Co8GeSi3 [Pm-3m, cubic] was studied in DFT (PBEsol) (remark: doubtful; another spin order may be lower), where its magnetic moment equals 1.52 μB per formula unit.
Within DFT (r2SCAN), Hg2NaO4Sc [P2/m, monoclinic] is found to have a magnetic moment of 0.00 μB/formula unit.
BiLa2N [P4/nmm, tetragonal] was studied in r2SCAN+rVV10, where its magnetic moment per formula unit equals 0.00 μB.
GdB12 [Fm-3m] was studied in DFT (PBE), where its magnetic moment per formula unit equals 0.00 μB.
Within DFT (r2SCAN), BaMg3Sb3 [P63/mmc, hexagonal] is found to have a magnetic moment of 0.00 μB/formula unit.
Within DFT (r2SCAN), Han purple (BaCuO6Si2) [I4/mmm, tetragonal] is found to have a net moment per formula unit of 0.00 μB.
SbSeTh [P4/nmm, tetragonal] was studied in r2SCAN+rVV10, where its magnetic moment equals 0.00 μB per formula unit.
MnFe4Si3 [Cmcm] was studied in DFT (r2SCAN) (remark: the magnetic order is undecided), where its total magnetic moment equals 0.00 μB/formula unit.
Cl6Co2KLi [C2/c, monoclinic] was studied in r2SCAN+U+rVV10, where its total spin moment equals 0.00 μB per formula unit.
CoRh [P-3m1, trigonal] was studied in DFT (r2SCAN) (remark: another spin order may be lower), where its magnetic moment per formula unit equals 2.21 μB.
CrO3Sn [P21/m, monoclinic] was studied in PBE+U (remark: another spin order may be lower), where its magnetic moment per formula unit equals 3.0 μB.
Within r2SCAN+rVV10, BaBrI3 [Cm, monoclinic] is found to have a magnetic moment of 0.00 μB/formula unit.
Within DFT (r2SCAN), Cl2LaO2Sb [Pm, monoclinic] is found to have a magnetic moment of 0.00 μB/formula unit.
Within DFT (r2SCAN), O6Sc2SiSr [Cmc21, orthorhombic] is found to have a total spin moment of 0.00 μB/formula unit.
AlCu2Ti [P4/mmm, tetragonal] was studied in r2SCAN+SOC (remark: another spin order may be lower), where its net magnetic moment equals 0.94 μB per formula unit.
BiGeISe2 [R3m, rhombohedral] was studied in r2SCAN+D4, where its total spin moment equals 0.00 μB/formula unit.